Calculated properties

Formula & Space group & Functional & Result \\
\hline
Al$_{2}$InN$_{3}$ & #44 & PET-MAD-S 1.6 (machine-learned potential) & unit-cell volume (Z = 2) 143.1 Å³; volume per atom 11.93 Å³ \\
NiSiZr & #62 & r2SCAN & unit-cell volume 178.2 Å³; number of atoms in the cell 12 \\